First-principles data

When LaSc2Ga2 (#139) is calculated with AM05, the lowest optical phonon at the zone centre (negative if imaginary) is 111.2 cm⁻¹.